DFT (r2SCAN) predicts that the (110) surface of Ti2MoSn (space group P4/mmm) (ending in Ti2MoSn over Ti2MoSn) has a workfunction of 4.57 eV. TM predicts that the (110) surface of IrRh2Pt (space group P4/mmm, tetragonal) (film thickness 9.6 Å) has a workfunction of 5.35 eV. DFT (r2SCAN) predicts that the (10-14) surface of Ba3Mn2IrO9 (space group R-3m, rhombohedral) (outermost layer 2 O, subsurface Ba) has a workfunction of 4.17 eV. DFT (r2SCAN) predicts that the (001) surface of MnCoGa (space group I4mm, tetragonal) (outermost layer Mn, subsurface Co) has a workfunction of 3.53 eV.